DFT results

When V2Ni9Al intermetallic (P4/mmm) is calculated with r2SCAN meta-GGA, the density of states at the Fermi level is 0.70 per eV per atom.
When MgAl2Se4 (magnesium aluminum selenide) (I-4) is calculated with r²SCAN and r²SCAN+rVV10, the maximum Pockels coefficient r_max is 1.69 pm/V, the maximum electro-optic figure of merit n³r is 18.9 pm/V and the maximum electro-optic figure of merit n³r/ε (ε along the field) is 2.56 pm/V.